DFT results

Q: What does LDA give for ordered Ge0.5Si2Sn0.5C2 [P3m1]?
A: The unit cell volume is 127.9 Å³ and the number of atoms in the cell is 10.

Q: What does r²SCAN give for RhCoHf2 [P4/mmm]?
A: The unit cell volume (Z = 1) is 66.76 Å³.

Task: estimate the HISS result for Al3CuLa [I4mm].
Answer: unit cell volume (Z = 2) 196.2 Å³

Q: What does GGA-PBEsol give for Pt4MgY3Sb4 [P-43m]?
A: The unit cell volume (Z = 1) is 272.3 Å³.

Task: estimate the r²SCAN result for In3CuLa4 [Pmm2].
Answer: unit cell volume (8 atoms) 248.5 Å³

Task: estimate the r²SCAN+rVV10 result for Bi3GaBa3 [Cmce].
Answer: unit cell volume 2244 Å³ and number of formula units Z 8

Task: estimate the r²SCAN result for Bi2CaSiO6 [P42/mcm].
Answer: unit cell volume (20 atoms) 312.0 Å³

Task: estimate the PET-OMAD-S (machine-learned potential) result for CuCo2AlO4 [C2/m].
Answer: unit cell volume (Z = 2) 156.6 Å³ and volume per atom 9.787 Å³

Q: What does r²SCAN+rVV10 give for TiZrSe3Te [Cm]?
A: The unit cell volume is 304.6 Å³ and the number of formula units Z is 2.

Q: What does GFN1-xTB (tight binding) give for Al6As5P [Cm]?
A: The unit cell volume (Z = 2) is 518.0 Å³ and the volume per atom is 21.58 Å³.

Task: estimate the optB88-vdW result for Na2CdGeSe4 [I-42m].
Answer: unit cell volume 391.1 Å³, number of formula units Z 2 and volume per atom 24.44 Å³

Task: estimate the r²SCAN result for Cd4Sb6ICl [C2].
Answer: unit cell volume 803.3 Å³ and number of formula units Z 2